Computed values

tetragonal GeO₈ScSiTa (I-4m2), Zr incorporated on the Ta sublattice, 1 of 4 replaced | r²SCAN | substitution energy: 0.50 eV